First-principles data

When hexagonal Na3Ca4(PO4)3(TeO3) (P6_3) is calculated with the Bethe-Salpeter equation (on r2SCAN's bands), the Bethe-Salpeter binding energy E_b of the first singlet exciton is 1.468 eV, the energy of the lowest singlet exciton relative to the lowest triplet is 901.3 meV, the f_osc (first bright exciton, optimal polarization) is 0.2 per nm³, the first bright exciton's total oscillator strength is 0.13 per nm³, the energy of the first non-dark singlet exciton relative to the lowest singlet is 0.000 meV and the energy of the first bright exciton relative to the lowest singlet exciton is 0.000 meV. When trigonal Cs2LiCoH6 (P-3m1) is calculated with the Bethe-Salpeter equation (on r2SCAN's bands), the Bethe-Salpeter binding energy E_b of the first singlet exciton is 2.130 eV, the energy of the first bright exciton relative to the lowest singlet exciton is 1620 meV, the energy of the first non-dark singlet exciton relative to the lowest singlet is 1620 meV, the first bright exciton's total oscillator strength is 0.14 per nm³, the f_osc (first bright exciton, optimal polarization) is 0.4 per nm³ and the energy of the lowest singlet exciton relative to the lowest triplet is 471.7 meV. We ran the Bethe-Salpeter equation (on r2SCAN's bands) on monoclinic NaTaSiO5 (C2/c) and found that its Bethe-Salpeter binding energy E_b of the first singlet exciton is 1.140 eV, its energy of the first bright exciton relative to the lowest singlet exciton is 126 meV, its energy of the first non-dark singlet exciton relative to the lowest singlet is 126 meV, its first bright exciton's total oscillator strength is 1.39 per nm³, its f_osc (first bright exciton, optimal polarization) is 4.2 per nm³ and its energy of the lowest singlet exciton relative to the lowest triplet is 267.8 meV. We ran the Bethe-Salpeter equation (on r2SCAN's bands) on triclinic (BF3)(SeOF2)(CF4)2 (P1) (gap: G0W0) and found that its Bethe-Salpeter binding energy E_b of the first singlet exciton is 4.940 eV, its energy of the first bright exciton relative to the lowest singlet exciton is 2298 meV, its energy of the first non-dark singlet exciton relative to the lowest singlet is 0.000 meV and its energy of the lowest singlet exciton relative to the lowest triplet is 811.4 meV.